DFT results

We ran DFT (PBEsol) on Al₂NiMn (P4/mmm) and found that its volume of the conventional unit cell is 48.69 Å³, its number of atoms in the cell is 4 and its volume per atom is 12.17 Å³.
When Mn2ZrAl (Fm-3m) is calculated with DFT (r2SCAN), the volume of the conventional unit cell is 257.9 Å³, the number of atoms in the cell is 16 and the volume per atom is 16.12 Å³.